DFT results

r²SCAN with HSE06's shift run on a-Ge30Se55Te15 (remark: a learned potential made the glass) finished: optical constant n at 1550 nm = 2.763
r²SCAN with HSE06's shift run on a-As20Ag18S62 (remark: a learned potential made the glass) finished: optical constant n at 1550 nm = 2.724
r²SCAN with HSE06's shift run on amorphous As5Te90S5 (remark: a learned potential made the glass) finished: optical constant n at 1550 nm = 4.792
r²SCAN with HSE06's shift run on a-Sb27P7Te66 (remark: a learned potential made the glass) finished: optical constant n at 1550 nm = 5.074
r²SCAN with HSE06's shift run on a-Ge41Si25Se29S5 (remark: a learned potential made the glass) finished: optical constant n at 1550 nm = 3.536
r²SCAN with HSE06's shift run on a-Ge13Se49Te38 (remark: a learned potential made the glass) finished: optical constant n at 1550 nm = 3.459
r²SCAN with HSE06's shift run on a-Ge36Si27Te21Se16 (remark: a learned potential made the glass) finished: optical constant n at 1550 nm = 3.895
r²SCAN with HSE06's shift run on a-Sb40Se36S24 (remark: a learned potential made the glass) finished: optical constant n at 1550 nm = 3.068
r²SCAN with HSE06's shift run on a-Si29Se71 (remark: a learned potential made the glass) finished: optical constant n at 1550 nm = 2.145
r²SCAN with HSE06's shift run on amorphous As40In9Se51 (remark: a learned potential made the glass) finished: optical constant n at 1550 nm = 3.026